- strontium palladium nitride Sr₈PdN₄ [R3̄m, No. 166]: r2SCAN+rVV10 unit cell volume (hexagonal axes, Z = 3) 1076 Å³, volume per atom 27.58 Å³
- Rb2SnBrI3 [I4mm]: PBEsol unit cell volume (Z = 2) 666.0 Å³
- Mg-Hf-Zr compound Mg₂Hf₂Zr [I4/mmm, No. 139]: PET-OMAD-S (machine-learned potential) unit-cell volume (Z = 2) 217.9 Å³
- Ru-Rh compound RuRh₅ [P2/m, No. 10]: vdW-DF2 unit cell volume 91.43 Å³, number of formula units Z 1
- cobalt distannide (CoSn₂) [I4/mcm, No. 140]: SevenNet-0 (machine-learned potential) cell volume V (12 atoms) 223.0 Å³, volume per atom 18.58 Å³
- Heusler ZrPd2Al [Fm-3m]: EAM (force field) volume of the unit cell 286.4 Å³, number of formula units Z 4
- Fe-Co-Ni-Au compound Fe₂Co₂Ni₅Au₃ [Cm, No. 8]: MACE-MPA-0 (machine-learned potential) conventional cell volume 311.4 Å³, number of formula units Z 2
- BaC₃Si₆Th₂W₆ [P4/mmm, No. 123]: r2SCAN unit-cell volume 306.2 Å³, number of atoms in the cell 18
- Co-Pt-Ni-Al compound Co₄PtNi₂Al [R3̄m, No. 166]: PBEsol conventional cell volume (hexagonal axes) 272.8 Å³, number of formula units Z 3
- KNaTcBr6 [P-31c]: r2SCAN+rVV10 volume of the conventional unit cell (Z = 2) 582.3 Å³, volume per atom 32.35 Å³
- Bi2SeS2 [Pnma]: rev-vdW-DF2 volume of the conventional unit cell (Z = 4) 554.0 Å³
- calcium indium aluminum sulfide CaInAlS₄ [Cmcm, No. 63]: r2SCAN cell volume (28 atoms) 677.0 Å³, volume per atom 24.18 Å³